formula, space group, theory, result
NaGa₄I₅ (sodium gallium iodide), I4/m, r2SCAN + SOC, valence spin splitting 0.00 meV; valence spin splitting coefficient α 0.00 eV Å; conduction spin splitting 0.00 meV; conduction spin splitting coefficient α 0.00 eV Å
Cs₃Pb₂Cl₇ (cesium lead chloride), I4/mmm, r2SCAN+rVV10, mean electron effective mass 0.41 electron masses